DFT results

- D019 Ti3In [P63/mmc]: PBE magnetic moment per formula unit 0.00 μB
- Ba₂ScRuO₆ [No. 225]: r2SCAN total spin moment 0.00 μB per formula unit
- rhombohedral Ta$_{2}$CTe$_{2}$ [R$\bar{3}$m, no. 166]: rev-vdW-DF2 total magnetic moment 0.00 μB/formula unit
- tetragonal BaEu$_{4}$Ca [P4/mmm, no. 123]: PBEsol (remark: another spin order may be lower) total spin moment 30.53 μB/formula unit
- tetragonal Ti$_{5}$Si$_{4}$ [P4$_{1}$2$_{1}$2, no. 92]: r2SCAN total magnetic moment per formula unit 0.00 μB
- KSrAu2Si2 [P-6m2]: r2SCAN total magnetic moment 0.00 μB per formula unit
- Co2NiAl [P4/mmm]: r2SCAN (remark: other calculations of this phase find no net moment) total magnetic moment per formula unit 3.13 μB
- rhombohedral NbCo [R$\bar{3}$m, no. 166]: MS-PBEl total spin moment 1.46 μB per formula unit
- hexagonal MnIr$_{3}$ [P6$_{3}$/mmc, no. 194]: MS2 (remark: not the ground state) total spin moment 2.07 μB per formula unit
- orthorhombic Ag$_{2}$MnGe$_{2}$O$_{6}$ [Fdd2, no. 43]: r2SCAN (remark: another spin order may be lower) magnetic moment 4.99 μB per formula unit
- AgCu2SbTe4 [I-42m]: r2SCAN+rVV10 net moment 0.00 μB/formula unit
- triclinic Cr$_{2}$AmF$_{12}$ [P$\bar{1}$, no. 2]: r2SCAN+U+rVV10 magnetic moment per formula unit 9.0 μB
- monoclinic Nb$_{3}$Se$_{4}$S$_{2}$ [C2/m, no. 12]: r2SCAN+rVV10 net magnetic moment 0.00 μB per formula unit
- orthorhombic Fe$_{3}$CoNi$_{2}$Sn$_{6}$ [Cmmm, no. 65]: PBE (remark: another spin order may be lower) net moment per formula unit 6.28 μB
- hexagonal CuAu$_{6}$Ga$_{2}$ [P$\bar{6}$2m, no. 189]: r2SCAN net moment 0.00 μB/formula unit
- rhombohedral Ag$_{3}$BiS$_{3}$ [R3c, no. 161]: r2SCAN total magnetic moment 0.00 μB per formula unit